Calculated properties

A lithium vacancy defect in lithium niobite (LiNbO2) was studied in r²SCAN with HSE06 band edges, where its transition level above valence band (0/-1) equals 0.04 eV and its transition level below conduction band (0/-1) equals 2.36 eV.
Within r²SCAN+rVV10 with HSE06 band edges, fluorine replacing tellurium in ZnInAsTe (R3m) (remark: further charges may be stable) is found to have a transition level above valence band (+1/-1) of 0.97 eV and a transition level below conduction band (+1/-1) of 0.04 eV.
Chromium replacing scandium in Lu3ScO6 (R-3) (Wyck. 3a, frac. coords. 0 0 0) was studied in r²SCAN with HSE06 band edges (remark: Its formation energy is below zero at every Fermi level, so either the crystal takes up this defect in bulk, or a competing phase that would limit it isn't listed), where its transition level above valence band (0/-1) equals 5.62 eV and its transition level below conduction band (0/-1) equals 0.33 eV.
Within r²SCAN+rVV10 with HSE06 band edges, a gold vacancy defect in Au3NbTe4 (P-43m) is found to have a transition level above valence band (0/-1) of 0.06 eV and a transition level below conduction band (0/-1) of 1.52 eV.
Within DD-RSH-CAM, interstitial H in Mg3ZnO4 (Pm-3m) is found to have a transition level above valence band (+1/-1) of 5.17 eV and a transition level below conduction band (+1/-1) of 1.00 eV.
Fluorine replacing selenium in ordered Hg0.25Cd0.75Se (P-43m) was studied in r²SCAN+rVV10 with HSE06 band edges, where its transition level above valence band (+1/0) equals 1.06 eV and its transition level below conduction band (+1/0) equals 0.01 eV.
Lithium replacing zinc in nowackiite (Cu6Zn3As4S12) was studied in r²SCAN with HSE06 band edges, where its transition level above valence band (0/-1) equals 0.07 eV and its transition level below conduction band (0/-1) equals 1.57 eV.
A calcium-on-zirconium antisite defect in Ca2ZrO4 (Pbam) was studied in DD-RSH-CAM (remark: further charges may be stable), where its transition level above valence band (-1/-2) equals 2.53 eV and its transition level below conduction band (-1/-2) equals 4.42 eV.
Within r²SCAN+rVV10 with HSE06 band edges, a magnesium vacancy defect in Mg2Cd3TeS4 (I-4m2) (remark: further charges may be stable) is found to have a transition level above valence band (-1/-2) of 0.54 eV and a transition level below conduction band (-1/-2) of 1.23 eV.